Calculated properties

At the rVV10 level, substitutional Al on the Sn site (4-fold site) in SnS [#38] (x_Al = 8.33%) shows a N(E) within ~0.4 eV of E_F of 0.192 states/eV per atom. According to GGA-PBEsol, substitutional Cu on the Co site (6-fold site) in CaCu5-type YCo5 (x_Cu = 3.33%) has a N(E) within ~0.4 eV of E_F of 1.402 states/eV per atom, a spin polarization near the Fermi level of -65.58 %, a net spin magnetic moment per cell of 39.29 μ_B and a largest on-site spin moment of 1.464 μ_B. At the r²SCAN+rVV10 level, Ta4InPbC2 [#38] shows a N(E) within ~0.4 eV of E_F of 0.426 states/eV per atom. According to r²SCAN, substitutional O on the C site (site 1 of 3) in TiHfCN [#99] (1 out of 12) has a N(E) within ~0.4 eV of E_F of 0.299 states/eV per atom. At the HSE12s level, ZrPdNiSn [F-43m] shows a N(E) within ~0.4 eV of E_F of 0.322 states/eV per atom. At the r²SCAN level, Zr3Bi2Sb [#63] (-3% [010] uniaxial strain) shows a N(E) within ~0.4 eV of E_F of 0.587 states/eV per atom and a uniaxial tensile stress (negative in compression) of -5.654 GPa. According to r²SCAN+rVV10, a neutral Ga-on-Ni antisite (next to 6 Ga, 1 Ge and 6 Ni) in Ni4Ga3Ge [R3] (32-atom cell) has a N(E) within ~0.4 eV of E_F of 0.316 states/eV per atom. According to DFT-LDA, substitutional Cl on the Se site (site 1 of 3) in La8Ge3Se5 [#166] (1 out of 10) has a N(E) within ~0.4 eV of E_F of 0.331 states/eV per atom. At the GGA-PBEsol level, LiScPdGe [#215] (-1.5% equibiaxial strain in (111)) shows a N(E) within ~0.4 eV of E_F of 0.457 states/eV per atom, an energy difference ΔE with respect to the unstrained lattice of 3.806 meV per atom and an avg. in-plane stress (+ = tension) of -2.578 GPa. At the HSE03 level, a neutral Ir-site vacancy (site 2 of 3) in Y2Ir4GeSi3 [#115] (calculated in a cell of 30 atoms) shows a N(E) within ~0.4 eV of E_F of 0.419 states/eV per atom. According to r²SCAN, YAu2Ga2 [#139] has a N(E) within ~0.4 eV of E_F of 0.428 states/eV per atom. According to DFT-LDA, a neutral Ni-site vacancy (site 2 of 3) in TaRhNi2 [#38] (calculated in a cell of 32 atoms) has a N(E) within ~0.4 eV of E_F of 0.497 states/eV per atom. According to r²SCAN-L, HfTa3SiGe [#5] has a N(E) within ~0.4 eV of E_F of 0.554 states/eV per atom. According to GGA-PBEsol, La6P2Se3S [#5] has a N(E) within ~0.4 eV of E_F of 0.466 states/eV per atom, a maximum zone-centre phonon frequency ω_max of the modelled cell of 267.6 cm⁻¹ and an energy of mixing ΔE_mix (reference states: La3PSe2 and La3PS2, both in space group Immm) of 2.749 meV per atom. According to HSE, substitutional Be on the Ni site (14-fold site) in Ti3Ni4 [#148] (1 out of 16) has a N(E) within ~0.4 eV of E_F of 0.484 states/eV per atom. At the GGA-PBEsol level, Mg4TeSeS10 [#2] shows a N(E) within ~0.4 eV of E_F of 0.241 states/eV per atom. According to rVV10, YNiAl3 [#62] has a N(E) within ~0.4 eV of E_F of 0.454 states/eV per atom. At the SOGGA level, a neutral Si-site vacancy (site 3 of 8) in Si2CGe [#8] (calculated in a cell of 48 atoms) shows a N(E) within ~0.4 eV of E_F of 0.183 states/eV per atom. At the r²SCAN+rVV10 level, RuWO5 [#51] shows a N(E) within ~0.4 eV of E_F of 0.186 states/eV per atom. According to HSE, substitutional Sb on the S site (next to 3 Cu and 1 Ge) in Cu2GeS3 [#44] (1 out of 15) has a N(E) within ~0.4 eV of E_F of 0.111 states/eV per atom. According to TASK, Mg2RhAl3 [#194] has a N(E) within ~0.4 eV of E_F of 0.342 states/eV per atom. At the GGA-PBEsol level, a neutral Cu antisite on the Mg site (site 1 of 3) in Mg6CuGaO8 [#123] (calculated in a cell of 32 atoms) shows a N(E) within ~0.4 eV of E_F of 0.186 states/eV per atom. At the rev-vdW-DF2 level, W5Se8Te2 [P3m1] (remark: doubtful: the cell isn't fully relaxed) shows a N(E) within ~0.4 eV of E_F of 0.438 states/eV per atom. According to r²SCAN, Fe2PdMn3Ni9 [Imm2] has a N(E) within ~0.4 eV of E_F of 0.604 states/eV per atom, a spin polarization near the Fermi level of -48.17 %, a largest on-site spin moment of 3.737 μ_B and an energy of mixing ΔE_mix (reference states: FeMnNi3 and PdMnNi3, both in space group Imm2) of -6.651 meV per atom. At the HSE level, Ru6Cd5P [#71] (at 10 GPa) shows a N(E) within ~0.4 eV of E_F of 0.491 states/eV per atom, a spin polarization near the Fermi level of -27.72 % and a largest on-site spin moment of 1.439 μ_B. At the vdW-DF-cx level, substitutional Au on the Ni site in HfPt2Ni [#123] (x_Au = 25%) shows a N(E) within ~0.4 eV of E_F of 0.507 states/eV per atom. At the HSE level, ZrTi2O [#74] (remark: doubtful: the cells may differ in a second way, such as a distortion that only some of them made, so their differences needn't come from the stated change) shows a N(E) within ~0.4 eV of E_F of 0.360 states/eV per atom, a maximum zone-centre phonon frequency ω_max of the modelled cell of 564.2 cm⁻¹ and an energy of mixing ΔE_mix (reference states: Zr3O and Ti3O, both in space group R-3c) of -31.47 meV per atom. According to HSE, substitutional Pb on the Sn site (site 2 of 3) in CaNb6Sn6 [#191] (1 out of 18) has a N(E) within ~0.4 eV of E_F of 0.355 states/eV per atom. At the r²SCAN level, TaNbAsSb [#44] shows a N(E) within ~0.4 eV of E_F of 0.303 states/eV per atom and a maximum zone-centre phonon frequency ω_max of the modelled cell of 259.5 cm⁻¹. At the HSEsol level, NiRh7Pd2 [#5] shows a N(E) within ~0.4 eV of E_F of 0.632 states/eV per atom, a spin polarization near the Fermi level of -40.96 % and a largest on-site spin moment of 1.450 μ_B. At the GGA-PBEsol level, CrMoGe2O4 [#166] (SL with (m, n) = (1, 1)) (remark: doubtful: the average over energy may be far from the value at the Fermi level itself, and can even change the other way) shows a N(E) within ~0.4 eV of E_F of 0.383 states/eV per atom and a spin polarization near the Fermi level of 36.71 %. At the HSEsol level, MgScPt4Si2 [Amm2] shows a N(E) within ~0.4 eV of E_F of 0.238 states/eV per atom.